GFN1-xTB (tight binding) gives ordered Al0.75Ga0.25P in P-43m an energy of mixing from GaP and AlP in the F-43m structure of -35.34 meV/atom.